Computed values

DFT-PBE gives trigonal BaAg2Se2 [P-3m1] a magnetic moment of 0.00 μB per formula unit.

r2SCAN+U gives Li2CuVO4 [Pmn21] a magnetic moment of 0.00 μB/formula unit.

r2SCAN+rVV10 predicts that tetragonal CaCs2H4 [I4/mmm] has a magnetic moment per formula unit of 0.00 μB.

DFT-r2SCAN gives monoclinic AlBeSiAs3 [C2] a magnetic moment of 0.00 μB per formula unit.

DFT (LDA) predicts that trigonal MnAs2Se2 [P-3m1] (remark: another spin order may be lower) has a net magnetic moment of 2.08 μB/formula unit.

r2SCAN+D4 gives GaAl2Se3 [P-3] a net magnetic moment of 0.00 μB/formula unit.

DFT-r2SCAN predicts that Ruddlesden-Popper Zr2Ba3S7 [I4/mmm] has a magnetic moment per formula unit of 0.00 μB.

DFT-r2SCAN gives tetragonal Nb2BaP2 [I4/mmm] a total spin moment per formula unit of 0.00 μB.

DFT-r2SCAN predicts that LiMgSbO4 [C2/m] has a net moment per formula unit of 0.00 μB.

DFT-r2SCAN gives MnRhZn2 [I4/mmm] a net moment of 4.29 μB/formula unit.

r2SCAN+rVV10 gives monoclinic Al2Si3C4O [P2_1] a total magnetic moment of 0.00 μB per formula unit.

HSEsol gives cubic CdTlBr3 [Pm-3m] a total magnetic moment of 0.00 μB/formula unit.

r2SCAN+rVV10 gives rhombohedral ULiF6 [R-3] a magnetic moment per formula unit of 1.00 μB.

r2SCAN+rVV10 gives tetragonal Hg4MgS5 [I-4m2] a net magnetisation per formula unit of 0.00 μB.

r2SCAN+U+rVV10 predicts that Rb3NaCo2Br8 [P-3m1] has a magnetic moment per formula unit of 0.00 μB.

r2SCAN+rVV10 predicts that rhombohedral CuBiI [R-3m] has a total spin moment of 0.00 μB/formula unit.